First-principles data

crystal & space group & system & functional & remark & result \\
\hline
SiC & - & Au migration by the interstitial mechanism, 4H, charge -1 & CCSD(T) embedded in RPA+ & The region's orbitals weren't clearly set apart from the rest in both structures, so the two regions may not be alike; this method missed its lab check & (0 0 1) in-plane migration barrier 1.62 eV \\
LaErO3 & Pnma & - & hybrid DFT (HSE06) & 4f levels left out & theoretical minimum direct band gap 6.40 eV; theoretical fundamental gap including spin–orbit effects 6.37 eV \\
RbAsP2O8 & P-3 & - & DFT (r2SCAN) & - & EFG Vzz (Rb) 4.78 ×10²¹ V/m²; asymmetry parameter η of the Rb EFG tensor 0.00; absolute value of the nuclear quadrupole coupling constant of rubidium 15.4 MHz; frequency of the uppermost Rb NQR line 7.71 MHz; EFG Vzz (As) 0.45 ×10²¹ V/m²; asymmetry parameter η of the As EFG tensor 0.00 \\
monoclinic arsenic triselenide & P2_1/c & Co interstitial & r2SCAN+rVV10 with HSE06 band edges & - & (+2/+1) defect level above the top of the valence band 0.37 eV; (+2/+1) defect level below the bottom of the conduction band 1.63 eV; (+1/-1) defect level above the top of the valence band 1.32 eV; (+1/-1) defect level below the bottom of the conduction band 0.68 eV \\
LiPd2Ga & P63/mmc & (10-16) surface & DFT (r2SCAN) & - & surface formation energy 1.0 J/m² \\
MnP4O12 & C2/c & - & r2SCAN+U & - & effective mass of electrons 3.10 m0 \\
CsRbHfWB2O9 & Cc & - & DFT (r2SCAN) & - & E_f -2.7 eV/atom \\
ReB3 & R-3m & +3% biaxial strain in the (0001) plane & SCAN & - & N(E) within ~0.2 eV of EF 0.342 states/eV per atom \\